Computed values

[r2SCAN+rVV10] SnP2O6F2 [P-3, #147], T = 300 K: lattice thermal conductivity κL in the a direction = 6.5 W/mK, b-direction phonon thermal conductivity kph = 6.5 W/mK, lattice thermal conductivity κl in the c direction = 1.2 W/mK
[r2SCAN+rVV10] Ag2Al2Te3Se [C2, #5], T = 300 K: lattice component of thermal conductivity (κl) = 1.1 W/mK, lattice contribution to thermal conductivity in the isotopically pure limit = 1.1 W/mK, lattice thermal conductivity κL for 100 nm grains = 0.75 W/mK, lattice component of thermal diffusivity = 0.80 mm²/s, constant-volume heat capacity = 1.36 MJ/(m³ K), heat-capacity-weighted anharmonic linewidth-to-frequency ratio in percent = 3.6
[r2SCAN+rVV10] ordered Hg0.5Cd0.5Te [Pmn2_1, #31], T = 300 K: lattice component of thermal conductivity (κl) = 0.67 W/mK, lattice contribution to thermal conductivity in the isotopically pure limit = 0.67 W/mK, lattice thermal conductivity κL for 100 nm grains = 0.54 W/mK, lattice component of thermal diffusivity = 0.57 mm²/s, constant-volume heat capacity = 1.17 MJ/(m³ K), heat-capacity-weighted anharmonic linewidth-to-frequency ratio in percent = 6.4
[DFT-r2SCAN] Dy2S3 [Pnma, #62], T = 600 K: lattice thermal conductivity κL in the a direction = 1.5 W/mK, b-direction phonon thermal conductivity kph = 2.2 W/mK, lattice thermal conductivity κl in the c direction = 1.5 W/mK
[DFT-r2SCAN] CoAsS [Pmn2_1, #31], T = 300 K: lattice component of thermal conductivity (κl) = 39 W/mK, lattice contribution to thermal conductivity in the isotopically pure limit = 40 W/mK, lattice thermal conductivity κL for 100 nm grains = 20 W/mK, lattice component of thermal diffusivity = 16 mm²/s, constant-volume heat capacity = 2.45 MJ/(m³ K), heat-capacity-weighted anharmonic linewidth-to-frequency ratio in percent = 0.22
[DFT-r2SCAN] Y3RhO6 [R-3], at 600 K: lattice thermal conductivity κL in the a direction = 6.5 W/mK, b-direction phonon thermal conductivity kph = 6.5 W/mK, lattice thermal conductivity κl in the c direction = 4.4 W/mK
[DFT-r2SCAN] K3NpO4(OH)2·2H2O [P2_1/c, #14], T = 300 K: lattice component of thermal conductivity (κl) = 1.0 W/mK, lattice contribution to thermal conductivity in the isotopically pure limit = 1.0 W/mK, lattice thermal conductivity κL for 100 nm grains = 0.97 W/mK, lattice component of thermal diffusivity = 0.48 mm²/s, constant-volume heat capacity = 2.16 MJ/(m³ K)
[r2SCAN+rVV10] ordered Bi2Te2.5S0.5 [Cm, #8], T = 300 K: lattice thermal conductivity κL in the a direction = 0.48 W/mK, b-direction phonon thermal conductivity kph = 1.4 W/mK, lattice thermal conductivity κl in the c direction = 1.3 W/mK
[DFT-r2SCAN] ordered Mg0.75Zn0.25O [Pm-3m, #221], T = 600 K: lattice component of thermal conductivity (κl) = 10 W/mK, lattice contribution to thermal conductivity in the isotopically pure limit = 10 W/mK, lattice thermal conductivity κL for 100 nm grains = 6.3 W/mK, lattice component of thermal diffusivity = 2.5 mm²/s, constant-volume heat capacity = 4.10 MJ/(m³ K), heat-capacity-weighted anharmonic linewidth-to-frequency ratio in percent = 3.7
[r2SCAN+U] monoclinic MnV2O6, T = 600 K: lattice thermal conductivity κL in the a direction = 2.1 W/mK, b-direction phonon thermal conductivity kph = 3.8 W/mK, lattice thermal conductivity κl in the c direction = 2.0 W/mK
[r2SCAN+rVV10] CaMg5Bi4 [P-3m1, #164], T = 300 K: lattice component of thermal conductivity (κl) = 1.4 W/mK, lattice contribution to thermal conductivity in the isotopically pure limit = 1.5 W/mK, lattice thermal conductivity κL for 100 nm grains = 1.1 W/mK, lattice component of thermal diffusivity = 1.0 mm²/s, constant-volume heat capacity = 1.38 MJ/(m³ K), heat-capacity-weighted anharmonic linewidth-to-frequency ratio in percent = 5.0
[DFT-r2SCAN] orthorhombic YbF3, T = 600 K: lattice thermal conductivity κL in the a direction = 2.7 W/mK, b-direction phonon thermal conductivity kph = 2.5 W/mK, lattice thermal conductivity κl in the c direction = 1.7 W/mK
[DFT-r2SCAN] Y6NiSi2S14 [P3, #143], T = 600 K: lattice thermal conductivity κL in the a direction = 1.0 W/mK, b-direction phonon thermal conductivity kph = 1.0 W/mK, lattice thermal conductivity κl in the c direction = 1.1 W/mK
[DFT-r2SCAN] NaBaP3O9 [P212121], at 600 K: b-direction phonon thermal conductivity kph = 0.80 W/mK, lattice thermal conductivity κl in the c direction = 0.77 W/mK
[DFT-r2SCAN] Bi2Si3O9 [P6_3/m, #176], T = 300 K: lattice component of thermal conductivity (κl) = 2.7 W/mK, lattice contribution to thermal conductivity in the isotopically pure limit = 2.7 W/mK, lattice thermal conductivity κL for 100 nm grains = 1.8 W/mK, lattice component of thermal diffusivity = 1.3 mm²/s, constant-volume heat capacity = 2.04 MJ/(m³ K), heat-capacity-weighted anharmonic linewidth-to-frequency ratio in percent = 2.3
[DFT-r2SCAN] AgCuCdSiS4 [I-4, #82], T = 300 K: lattice thermal conductivity κL in the a direction = 1.8 W/mK, b-direction phonon thermal conductivity kph = 1.8 W/mK, lattice thermal conductivity κl in the c direction = 1.3 W/mK
[DFT-r2SCAN] ferroelectric LiNbO3 [R3c], at 300 K: lattice component of thermal conductivity (κl) = 4.6 W/mK, lattice contribution to thermal conductivity in the isotopically pure limit = 4.6 W/mK, lattice thermal conductivity κL for 100 nm grains = 3.7 W/mK, lattice component of thermal diffusivity = 1.5 mm²/s, constant-volume heat capacity = 2.97 MJ/(m³ K), heat-capacity-weighted anharmonic linewidth-to-frequency ratio in percent = 3.0 [experiment: thermal conductivity 0.042 W/(cm K) (300 K)]
[r2SCAN+rVV10] BaGa2Se4 [I422], at 300 K: lattice thermal conductivity κL in the a direction = 1.5 W/mK, b-direction phonon thermal conductivity kph = 1.5 W/mK, lattice thermal conductivity κl in the c direction = 5.3 W/mK
[DFT-r2SCAN] CaAsP [C2, #5], T = 600 K: lattice thermal conductivity κL in the a direction = 2.3 W/mK, b-direction phonon thermal conductivity kph = 1.5 W/mK, lattice thermal conductivity κl in the c direction = 2.1 W/mK
[r2SCAN+rVV10] TaS3 [P2_1/m, #11], T = 600 K: lattice component of thermal conductivity (κl) = 3.1 W/mK, lattice contribution to thermal conductivity in the isotopically pure limit = 3.1 W/mK, lattice thermal conductivity κL for 100 nm grains = 2.0 W/mK, lattice component of thermal diffusivity = 1.5 mm²/s, constant-volume heat capacity = 2.14 MJ/(m³ K), heat-capacity-weighted anharmonic linewidth-to-frequency ratio in percent = 5.5
[DFT-r2SCAN] SrPdO3 [Cmcm, #63], T = 300 K: lattice thermal conductivity κL in the a direction = 40 W/mK, b-direction phonon thermal conductivity kph = 14 W/mK, lattice thermal conductivity κl in the c direction = 21 W/mK
[DFT-r2SCAN] Ba2HfSnO6 [Fm-3m, #225], T = 600 K: lattice component of thermal conductivity (κl) = 4.4 W/mK, lattice contribution to thermal conductivity in the isotopically pure limit = 4.4 W/mK, lattice thermal conductivity κL for 100 nm grains = 3.5 W/mK, lattice component of thermal diffusivity = 1.6 mm²/s, constant-volume heat capacity = 2.74 MJ/(m³ K), heat-capacity-weighted anharmonic linewidth-to-frequency ratio in percent = 3.8
[r2SCAN+U] CoO [R-3m, #166], T = 600 K: lattice thermal conductivity κL in the a direction = 8.0 W/mK, b-direction phonon thermal conductivity kph = 8.0 W/mK, lattice thermal conductivity κl in the c direction = 11 W/mK
[r2SCAN+rVV10] monoclinic As2Se3 [P21/c], at 600 K: lattice component of thermal conductivity (κl) = 0.95 W/mK, lattice contribution to thermal conductivity in the isotopically pure limit = 0.96 W/mK, lattice thermal conductivity κL for 100 nm grains = 0.84 W/mK, lattice component of thermal diffusivity = 0.61 mm²/s, constant-volume heat capacity = 1.56 MJ/(m³ K), heat-capacity-weighted anharmonic linewidth-to-frequency ratio in percent = 3.1
[DFT-r2SCAN] BaGa(BO3)F2 [P63/m], at 600 K: lattice thermal conductivity κL in the a direction = 1.4 W/mK, b-direction phonon thermal conductivity kph = 1.4 W/mK, lattice thermal conductivity κl in the c direction = 1.3 W/mK
[DFT-r2SCAN] LBO (LiB3O5), T = 600 K: lattice component of thermal conductivity (κl) = 3.3 W/mK, lattice contribution to thermal conductivity in the isotopically pure limit = 3.4 W/mK, lattice thermal conductivity κL for 100 nm grains = 3.0 W/mK, lattice component of thermal diffusivity = 0.91 mm²/s, constant-volume heat capacity = 3.67 MJ/(m³ K), heat-capacity-weighted anharmonic linewidth-to-frequency ratio in percent = 3.5
[DFT-r2SCAN] Cs2Sn(IO3)6 [R-3, #148], T = 600 K: lattice component of thermal conductivity (κl) = 0.75 W/mK, lattice contribution to thermal conductivity in the isotopically pure limit = 0.75 W/mK, lattice thermal conductivity κL for 100 nm grains = 0.71 W/mK, lattice component of thermal diffusivity = 0.34 mm²/s, constant-volume heat capacity = 2.20 MJ/(m³ K), heat-capacity-weighted anharmonic linewidth-to-frequency ratio in percent = 7.8
[r2SCAN+U] NiSO4 [Cmcm, #63], T = 300 K: lattice thermal conductivity κL in the a direction = 13 W/mK, b-direction phonon thermal conductivity kph = 9.6 W/mK, lattice thermal conductivity κl in the c direction = 9.3 W/mK
[DFT-r2SCAN] PbLa3VO8 [Cmcm, #63], T = 300 K: lattice component of thermal conductivity (κl) = 2.3 W/mK, lattice contribution to thermal conductivity in the isotopically pure limit = 2.3 W/mK, lattice thermal conductivity κL for 100 nm grains = 1.9 W/mK, lattice component of thermal diffusivity = 1.1 mm²/s, constant-volume heat capacity = 2.11 MJ/(m³ K), heat-capacity-weighted anharmonic linewidth-to-frequency ratio in percent = 2.7
[DFT-r2SCAN] Ba4MgSi2N6 [Fddd, #70], T = 300 K: lattice component of thermal conductivity (κl) = 2.9 W/mK, lattice contribution to thermal conductivity in the isotopically pure limit = 3.0 W/mK, lattice thermal conductivity κL for 100 nm grains = 2.5 W/mK, lattice component of thermal diffusivity = 1.6 mm²/s, constant-volume heat capacity = 1.82 MJ/(m³ K), heat-capacity-weighted anharmonic linewidth-to-frequency ratio in percent = 2.4
[DFT-r2SCAN] Na2NpPuN4 [P2/m, #10], T = 600 K: lattice thermal conductivity κL in the a direction = 1.6 W/mK, b-direction phonon thermal conductivity kph = 4.1 W/mK, lattice thermal conductivity κl in the c direction = 3.6 W/mK
[DFT-r2SCAN] Tb4N2Se3 [C2/m, #12], T = 300 K: lattice component of thermal conductivity (κl) = 5.0 W/mK, lattice contribution to thermal conductivity in the isotopically pure limit = 5.0 W/mK, lattice thermal conductivity κL for 100 nm grains = 3.3 W/mK, lattice component of thermal diffusivity = 3.1 mm²/s, constant-volume heat capacity = 1.60 MJ/(m³ K), heat-capacity-weighted anharmonic linewidth-to-frequency ratio in percent = 0.90